## CsBiBeS3 in P21/m
r2SCAN+rVV10 shifted to the HSE06 gap results
real part of the refractive index at 589 nm with the electric field 13° off the a axis: 2.39
refractive index along the b axis at 589 nm: 2.68
refractive index at 589 nm at 33° to the c axis: 2.70

## trigonal MgTiTeO6 in #163
r2SCAN meta-GGA results
electric field gradient Vzz at Mg: 0.099 ×10²¹ V/m²
asymmetry parameter η of the Mg EFG tensor: 0.00
modulus of the magnesium nuclear quadrupole coupling e²Qq/h: 0.476 MHz
Mg NQR frequency ν_NQR (highest line): 0.143 MHz
electric field gradient Vzz at Ti: 2.80 ×10²¹ V/m²
asymmetry parameter η of the Ti EFG tensor: 0.00

## D03 Ta3W
Eliashberg theory (on r2SCAN's linear response, with PBEsol's spin-orbit correction) results
electronic heat capacity coefficient calculated with r2SCAN, after any correction for spin-orbit interaction: 15.63 mJ/(mol K²)
anisotropic Eliashberg Tc (r2SCAN, with any spin-orbit correction): 3.1 K
electron-phonon coupling constant λ: 0.64
superconducting transition temperature from isotropic Eliashberg theory: 3.0 K
relative spread of the superconducting gap over the Fermi surface (r2SCAN, with any SOC correction): 28 %
clean-limit London penetration depth (r2SCAN, with any spin-orbit correction): 31 nm

## tetragonal BeZnSi2P4 in #82, Si vacancy defect, site multiplicity 2, Wyckoff letter b, coordinates 0, 0, 0.5
r2SCAN with HSE06 band edges results
remark: further charges may be stable
ZPL energy for electron capture by the +1 charge state: 1.29 eV
Franck–Condon relaxation energy on electron trapping by the +1 charge state: 0.52 eV
average phonon energy for electron capture in charge state +1: 25 meV
lower bound on the Huang–Rhys factor S for electron capture in charge state +1: 20.6
classical electron capture barrier for charge state +1: 0.29 eV
photoluminescence peak energy for radiative recombination of a conduction-band electron with the defect in charge state +1: 0.78 eV

## orthorhombic barium hafnium zirconium oxide Ba3Hf2ZrO9 in #65
DFT (PBEsol) results
compression modulus: 167 GPa

## monoclinic rubidium gadolinium fluoride Rb3GdF6 in #12
r2SCAN meta-GGA results
energy above the convex hull: 30 meV atom⁻¹
cohesive energy Ec: 4.66 eV/atom
D_calc: 4.08 g cm⁻³

## cubic europium iron antimonide EuFe4Sb12 in #204
r2SCAN meta-GGA results
Eu-projected ⟨ωph⟩: 66 cm-1
Fe-projected ⟨ωph⟩: 230 cm-1
Sb-projected ⟨ωph⟩: 123 cm-1

## tetragonal strontium chromium oxide Sr4Cr3O10 in #139
r2SCAN meta-GGA results
magnetization M: 0.00 μB/atom